Task: estimate the r²SCAN+U result for CuNiCr2O8 (C2/m).
Answer: atomic volume 11.8 Å³/atom